4H-SiC in P63mc, Sc on Si's site next to Sc on Si's site; HSE06 (remark: at or just beyond a band edge in HSE06); (+/0) defect level above the top of the valence band: -0.01 eV; (+/0) defect level below the bottom of the conduction band: 3.15 eV
FrPtTeO6 in #149; r2SCAN; abs(m_spin) on Pt (SOC): 0.29 Bohr magnetons; net spin moment with SOC: 0.94 μB per formula unit
Rb2U3O8(IO3)4 in #2; r2SCAN; energy above the convex hull: 0.0 meV/atom; atomization energy per atom: 4.53 eV/atom; density: 5.67 g/cc; heat of formation with spin-orbit effects included: -1.786 eV/atom
In2AlCrTe6 in C2/c; r2SCAN+rVV10; first-neighbor distance r(Al–Te): 2.75 angstrom; first-neighbor distance r(In–Te): 2.76 angstrom; first-neighbor distance r(Cr–Te): 2.77 angstrom